First-principles data

| crystal | space group | system | theory | remark | result |
|---|---|---|---|---|---|
| UZrN2 | R-3m | neutral N vacancy | DFT (r2SCAN) | - | change in total cell magnetization due to one vacancy 0.84 Bohr magnetons |
| a-ITZO (Sn:In:Zn = 67:24:9) | - | - | r2SCAN+rVV10 | a learned potential made the glass | material density 6.62 g cm⁻³ |